{"formula": "VSn2S3Se3", "sg": "R3", "xc": "r2SCAN+D3(BJ)", "mean atomic volume [Å3/atom]": 23.1}
{"formula": "CaAg2Te2", "sg": "P-3m1", "case": "holes", "xc": "r2SCAN + spin-orbit coupling", "Seebeck coefficient α for a doping density of 1e+18/cm³ at 300 K [μV K⁻¹]": 364, "Seebeck coefficient α for a doping density of 1e+19/cm³ at 300 K [μV K⁻¹]": 190, "Seebeck coefficient α for a doping density of 1e+20/cm³ at 300 K [μV K⁻¹]": 112, "Seebeck coefficient α for a doping density of 1e+21/cm³ at 300 K [μV K⁻¹]": 31}
{"formula": "Ba3 O6 Pt1 Zn1", "sg": "R-3c", "case": "holes", "xc": "r2SCAN + spin-orbit coupling", "Seebeck coefficient α for a doping density of 1e+18/cm³ at 900 K [μV K⁻¹]": 776, "Seebeck coefficient α for a doping density of 1e+19/cm³ at 900 K [μV K⁻¹]": 577, "Seebeck coefficient α for a doping density of 1e+20/cm³ at 900 K [μV K⁻¹]": 378, "Seebeck coefficient α for a doping density of 1e+21/cm³ at 900 K [μV K⁻¹]": 175}
{"formula": "C7H5KO5S", "sg": "P-1", "xc": "r2SCAN+rVV10", "B_0 [GPa]": 22}
{"formula": "S6 Si2 Sn1", "sg": "C2/c", "xc": "r2SCAN", "CBM effective mass [m0]": 1.10}
{"formula": "Cu3 Pt12 W1", "sg": "P4/mmm", "xc": "r2SCAN", "resistivity–mean free path product along the worst axis [×10⁻¹⁶ Ω m²]": 20.0}
{"formula": "Hf1 O8 Zr3", "sg": "I-42m", "xc": "r2SCAN", "ΔE_hull [meV per atom]": 32, "E_coh [eV/atom]": 7.57, "ρ_calc [g/cm^3]": 7.14, "spin-orbit-corrected formation energy per atom [eV/atom]": -3.723}
{"formula": "F1 Na5 Nd4 O16 Si4", "sg": "I-4", "xc": "r2SCAN", "CBM effective mass [m0]": 0.53}